Calculated properties

At the r2SCAN level, ScZr4N5 [I4/m] (remark: metallic, and in good metals electrons carry most of the heat) shows an electronic contribution to the thermal conductivity (WF law, PBEsol, 300 K) of 59 W/m·K, a B/G ratio of 1.53, a longitudinal speed of sound of 8.45 km s⁻¹, a shear sound velocity of 4.99 km s⁻¹, an average sound speed v_avg of 5.53 km s⁻¹, a Debye temperature of 721 K and an amorphous limit of the lattice thermal conductivity of 2.0 W/m·K.
At the PBEsol level, the MoMnC (11-1) surface [P21/c] shows a workfunction of 4.16 eV.